First-principles data

DFT (r2SCAN) gives hexagonal intermetallic Mg₃Ir₂In₃ (P6̄2m, No. 189) a nearest neighbours (Mg–Ir) of 2.75 Å and a nearest neighbours (Ir–In) of 2.83 Å.
r2SCAN+rVV10 gives monoclinic C₄H₁₀Co₂Cs₂O₁₂P₄ (P2₁/c, No. 14) a nearest neighbours (H–C) of 1.09 Å, a nearest neighbours (H–O) of 1.09 Å, a nearest neighbours (P–O) of 1.53 Å, a nearest neighbours (Co–O) of 1.93 Å and a nearest neighbours (Cs–O) of 2.99 Å.
DFT (r2SCAN) predicts that triclinic intermetallic Pd₃CuAg (P1̄, No. 2) has a nearest neighbours (Pd–Cu) of 2.64 Å, a nearest neighbours (Pd–Pd) of 2.65 Å and a nearest neighbours (Cu–Ag) of 2.76 Å.
DFT (r2SCAN) predicts that tetragonal bismuth copper oxide (Bi₂CuO₄) (I4/mmm, No. 139) has a nearest neighbours (Cu–O) of 1.96 Å and a nearest neighbours (Bi–O) of 2.34 Å.
r2SCAN+rVV10 gives rhombohedral calcium lanthanum yttrium sulfide (Ca₃La₃YS₈) (R3̄m, No. 166) a nearest neighbours (Y–S) of 2.76 Å, a nearest neighbours (Ca–S) of 2.83 Å and a nearest neighbours (La–S) of 2.91 Å.
DFT (r2SCAN) predicts that orthorhombic intermetallic ScRuRhAl (Pmmm, No. 47) has a nearest neighbours (Ru–Al) of 2.67 Å and a nearest neighbours (Sc–Rh) of 2.67 Å.
DFT (r2SCAN) gives orthorhombic scandium platinum gallium oxide (Sc₄PtGaO) (Cmcm, No. 63) a nearest neighbours (Sc–O) of 2.14 Å, a nearest neighbours (Sc–Pt) of 2.57 Å and a nearest neighbours (Sc–Ga) of 2.72 Å.
DFT (r2SCAN) gives tetragonal lanthanum nickel silver antimonide (La₂Ni₃AgSb₄) (P4̄m2, No. 115) a nearest neighbours (Ni–Sb) of 2.52 Å, a nearest neighbours (Ag–Sb) of 2.70 Å and a nearest neighbours (La–Sb) of 3.42 Å.
DFT (r2SCAN) predicts that monoclinic FrP₂IO₈ (C2/m, No. 12) has a nearest neighbours (P–O) of 1.48 Å, a nearest neighbours (I–O) of 2.06 Å and a nearest neighbours (Fr–O) of 3.22 Å.
DFT (r2SCAN) predicts that trigonal intermetallic Ba₆RhPdIn (P312, No. 149) has a nearest neighbours (Ba–Rh) of 3.07 Å, a nearest neighbours (Ba–Pd) of 3.18 Å and a nearest neighbours (Ba–In) of 3.59 Å.
DFT (r2SCAN) gives orthorhombic intermetallic GaAl₅ (Cmmm, No. 65) a nearest neighbours (Al–Al) of 2.80 Å and a nearest neighbours (Ga–Al) of 2.83 Å.
DFT (r2SCAN) predicts that SrPt3Ge (P4/nmm) has a nearest neighbours (Pt–Ge) of 2.35 Å and a nearest neighbours (Sr–Pt) of 3.09 Å.
DFT (r2SCAN) predicts that triclinic intermetallic MgNi₂Pd₈ (P1̄, No. 2) has a nearest neighbours (Ni–Pd) of 2.59 Å and a nearest neighbours (Mg–Pd) of 2.75 Å.
r2SCAN+rVV10 gives trigonal W₂MoSe₂S₄ (P3m1, No. 156) a nearest neighbours (W–S) of 2.42 Å and a nearest neighbours (Mo–Se) of 2.51 Å.
r2SCAN+rVV10 gives rhombohedral intermetallic Pt₃AuBi₈ (R3̄, No. 148) a nearest neighbours (Pt–Bi) of 2.77 Å and a nearest neighbours (Au–Bi) of 2.87 Å.
r2SCAN+rVV10 gives tetragonal CuAlGeTe₄ (I4̄, No. 82) a nearest neighbours (Cu–Te) of 2.58 Å, a nearest neighbours (Ge–Te) of 2.62 Å and a nearest neighbours (Al–Te) of 2.63 Å.